{"compound": "FeCuP", "space_group": "P4/nmm", "method": "DFT (r2SCAN)", "EFG Vzz (Fe) [×10²¹ V/m²]": -0.66, "EFG asymmetry parameter η at the Fe site": 0.43, "EFG Vzz (Cu) [×10²¹ V/m²]": -3.75, "EFG asymmetry parameter η at the Cu site": 0.04, "size of the Cu NMR quadrupolar coupling CQ [MHz]": 20.0, "max. NQR freq. (Cu) [MHz]": 9.98}
{"compound": "C11H13Br2N3Ni", "space_group": "P-1", "method": "r²SCAN+rVV10", "EFG Vzz (Ni) [×10²¹ V/m²]": -2.82, "EFG asymmetry parameter η at the Ni site": 0.65, "size of the Ni NMR quadrupolar coupling CQ [MHz]": 11.1, "max. NQR freq. (Ni) [MHz]": 5.91}
{"compound": "Zn2InGa8", "space_group": "Cm", "method": "DFT (r2SCAN)", "EFG Vzz (Zn) [×10²¹ V/m²]": 2.25, "EFG asymmetry parameter η at the Zn site": 0.65, "size of the Zn NMR quadrupolar coupling CQ [MHz]": 6.64, "max. NQR freq. (Zn) [MHz]": 1.86, "EFG Vzz (In) [×10²¹ V/m²]": -9.07, "EFG asymmetry parameter η at the In site": 0.42}
{"compound": "MnRh5B2", "space_group": "Immm", "method": "DFT (r2SCAN)", "EFG Vzz (Mn) [×10²¹ V/m²]": 1.53, "EFG asymmetry parameter η at the Mn site": 0.59, "size of the Mn NMR quadrupolar coupling CQ [MHz]": 12.2, "max. NQR freq. (Mn) [MHz]": 3.46, "EFG Vzz (B) [×10²¹ V/m²]": -0.41, "EFG asymmetry parameter η at the B site": 0.22}